| Formula | Space group | Functional | Result |
|---|---|---|---|
| manganese nickel silicide (Mn$_{2}$Ni$_{3}$Si$_{3}$) | P6$_{3}$/mmc | r2SCAN | conventional cell volume 560.6 Å³; number of atoms in the cell 48; volume per atom 11.68 Å³ |
| (BF$_{3}$)(PF$_{3}$) | P1 | r2SCAN+rVV10 | cell volume (8 atoms) 117.5 Å³ |
| Sc$_{6}$GeSe$_{2}$S$_{3}$ | C2/m | PET-OMat-S (machine-learned potential) | volume of the unit cell (Z = 2) 462.8 Å³; volume per atom 19.28 Å³ |
| vanadium iron gallium carbide (VFeGaC) | P$\bar{3}$m1 | MACE-MPA-0 (machine-learned potential) | volume of the unit cell (8 atoms) 91.12 Å³; volume per atom 11.39 Å³ |